First-principles data

Calculations on phosphorene on HfS3 with HSE06 with r²SCAN's spin-orbit shift yield a theoretical bandgap of the bottom layer of 1.937 eV and a theoretical bandgap of the top layer of 1.554 eV.
Calculations on a ZrS2/MoxW1−xSe2 (x = 0.25) van der Waals heterostructure with HSE06 with r²SCAN's spin-orbit shift yield a theoretical bandgap of the bottom layer of 1.74 eV and a theoretical bandgap of the top layer of 1.98 eV.
With HSE06 with r²SCAN's spin-orbit shift, we obtain for a ZrSe2/WS2 van der Waals heterostructure a theoretical bandgap of the bottom layer of 2.04 eV and a theoretical bandgap of the top layer of 1.08 eV.
With HSE06 with r²SCAN's spin-orbit shift, we obtain for a SnSb2Te4/MoSi2N4 van der Waals heterostructure a theoretical bandgap of the bottom layer of 2.40 eV and a theoretical bandgap of the top layer of 0.585 eV.
Calculations on a SnS2/HfS2 van der Waals heterostructure with HSE06 with r²SCAN's spin-orbit shift yield a theoretical bandgap of the bottom layer of 2.01 eV and a theoretical bandgap of the top layer of 2.46 eV.
With HSE06 with r²SCAN's spin-orbit shift, we obtain for HgI2 on ZrNCl a theoretical bandgap of the bottom layer of 2.88 eV and a theoretical bandgap of the top layer of 2.56 eV.
With HSE06 with r²SCAN's spin-orbit shift, we obtain for a PtSTe/WTe2 van der Waals heterostructure a theoretical bandgap of the bottom layer of 1.139 eV and a theoretical bandgap of the top layer of 1.230 eV.
With HSE06 with r²SCAN's spin-orbit shift, we obtain for a PbI2/PtO2 van der Waals heterostructure a theoretical bandgap of the bottom layer of 3.43 eV and a theoretical bandgap of the top layer of 2.54 eV.
With HSE06 with r²SCAN's spin-orbit shift, we obtain for MoSSe on GaGeTe a theoretical bandgap of the bottom layer of 1.585 eV and a theoretical bandgap of the top layer of 1.938 eV.
With HSE06 with r²SCAN's spin-orbit shift, we obtain for a PtSeTe/WSe2 van der Waals heterostructure a theoretical bandgap of the bottom layer of 1.72 eV and a theoretical bandgap of the top layer of 1.13 eV.
With HSE06 with r²SCAN's spin-orbit shift, we obtain for SnS2 on MoO3 a theoretical bandgap of the bottom layer of 3.04 eV and a theoretical bandgap of the top layer of 2.46 eV.
With HSE06 with r²SCAN's spin-orbit shift, we obtain for MoSeS on PtSeS a theoretical bandgap of the bottom layer of 2.11 eV and a theoretical bandgap of the top layer of 1.94 eV.
Calculations on a SrFI/ZrSe3 van der Waals heterostructure with HSE06 with r²SCAN's spin-orbit shift yield a theoretical bandgap of the bottom layer of 1.22 eV and a theoretical bandgap of the top layer of 5.42 eV.
Calculations on antimonene on WS2 with HSE06 with r²SCAN's spin-orbit shift yield a theoretical bandgap of the bottom layer of 2.044 eV and a theoretical bandgap of the top layer of 1.466 eV.
Calculations on SnSe2 on PtTeS with HSE06 with r²SCAN's spin-orbit shift yield a theoretical bandgap of the bottom layer of 1.230 eV and a theoretical bandgap of the top layer of 1.452 eV.
Calculations on Sb2Te3 on GeI2 with HSE06 with r²SCAN's spin-orbit shift yield a theoretical bandgap of the bottom layer of 2.665 eV and a theoretical bandgap of the top layer of 0.718 eV.
With HSE06 with r²SCAN's spin-orbit shift, we obtain for a PtTeS/MoxW1−xTe2 (x = 0.75) van der Waals heterostructure (remark: unreliable, as it has next to no gap) a theoretical bandgap of the bottom layer of 1.33 eV and a theoretical bandgap of the top layer of 1.23 eV.
Calculations on a MoTeSe/ZrS2 van der Waals heterostructure with HSE06 with r²SCAN's spin-orbit shift yield a theoretical bandgap of the bottom layer of 1.981 eV and a theoretical bandgap of the top layer of 1.592 eV.
With HSE06 with r²SCAN's spin-orbit shift, we obtain for TeO2 on phosphorene a theoretical bandgap of the bottom layer of 1.55 eV and a theoretical bandgap of the top layer of 3.67 eV.
With HSE06 with r²SCAN's spin-orbit shift, we obtain for MoO3 on BiOI (remark: unreliable, as it has next to no gap) a theoretical bandgap of the bottom layer of 2.01 eV and a theoretical bandgap of the top layer of 3.04 eV.
Calculations on a Bi2Se3/InSe van der Waals heterostructure with HSE06 with r²SCAN's spin-orbit shift yield a theoretical bandgap of the bottom layer of 2.39 eV.